When Rh2CuAl4 (P4/mmm) is calculated with r2SCAN, the intrinsic resistivity at 300 K is 13.5 micro-ohm cm. When BaLaAgTe₃ (Cmcm) is calculated with r2SCAN+rVV10, the max. phonon frequency is 163 1/cm and the highest longitudinal-optic mode frequency at the Brillouin zone centre is 163 1/cm. We ran G0W0+BSE on C3H5NTe2 (P-1) (at 1 GPa) and found that its ground-state direct-exciton binding energy is 0.907 eV, its lowest bright exciton energy is 3.217 eV and its BSE refractive index at 589 nm is 2.238. When SrCa₂Te₃ (P3̄m1) is calculated with r2SCAN+rVV10 shifted to the HSE06 gap, the refractive index extrapolated to infinite wavelength is 2.39, the optical permittivity ε_opt is 5.71, the real refractive index (589 nm) is 2.56, the optical anisotropy Δn in the long-wavelength limit is 0.002, the birefringence at 589 nm is 0.004 and the E_onset (direct absorption, α = 1/μm) is 3.35 eV. We ran r2SCAN+rVV10 shifted to the HSE06 gap on RbMo₂O₂F₉ (P2/c) and found that its E_onset (direct absorption, α = 1/μm) is 5.53 eV, its calculated optical absorption onset relative to E_g is 0.07 eV, its E_onset (direct absorption, α = 10/μm) is 6.32 eV, its α_dir(589 nm) is 0.00 per μm and its limiting efficiency of a 0.5-micrometre-thick solar cell based on the direct absorption spectrum is 0.0 %. When a lithium-on-magnesium antisite (LiMg) in LiMg₂InSe₄ (Pmn2₁) (under the most favorable growth conditions for the defect) is calculated with r2SCAN+rVV10 with HSE06 band edges, the defect formation energy at the valence band maximum (q = +1) is 0.99 eV, the defect formation energy at the valence band maximum (q = 0) is 1.02 eV and the defect formation energy at the valence band maximum (q = -1) is 1.85 eV. When Gd₄PtHg₂Ga (Pmmm) is calculated with HSE06, the magnetic moment is 3.65 μB per atom. When P6/mmm TiB₂(101̄2)/Fm3̄m MgO(100) is calculated with r2SCAN+rVV10, the d_min (film–substrate) is 2.00 Å and the interface dipole potential is 1.65 eV. When Ca₄BiSeSI (I4̄m2) is calculated with r2SCAN, the CBM effective mass is 0.33 m0. We ran r2SCAN+rVV10 on ScSnTe₃ (P2₁/m) and found that its Im ε_inter at ħω = 0.5 eV is 12, its Im ε_inter at ħω = 0.75 eV is 6.7, its Im ε_inter at ħω = 1 eV is 7.9, its Im ε_inter at ħω = 1.25 eV is 5.8, its Im ε_inter at ħω = 1.5 eV is 4.8 and its Im ε_inter at ħω = 2 eV is 8.5. We ran r2SCAN+U on Ba₃MnTa₄O₁₅ (P4/mbm) and found that its average volume of barium atoms by Bader partitioning is 22.1 Å^3, its average volume of manganese atoms by Bader partitioning is 6.7 Å^3, its average volume of tantalum atoms by Bader partitioning is 9.0 Å^3 and its average volume of oxygen atoms by Bader partitioning is 13.3 Å^3. We ran r2SCAN+rVV10 on FrZnAmTe3 (Cmcm) and found that its heat of formation is -1.14 eV atom⁻¹.